Computed values

[r2SCAN] ScRh₄Al₃ in P4/mmm: volume of the conventional unit cell (8 atoms) = 111.8 Å³
[r2SCAN] Ca₂EuCu₂O₄Cl₂ in I4/mmm: volume of the conventional unit cell (22 atoms) = 324.5 Å³
[PBEsol+U] MnO (manganese monoxide) in R3̄m: volume of the conventional unit cell (hexagonal axes) = 64.98 Å³, number of atoms in the cell = 6
[r2SCAN] TaNbO5 in C2/m: volume of the conventional unit cell (28 atoms) = 387.6 Å³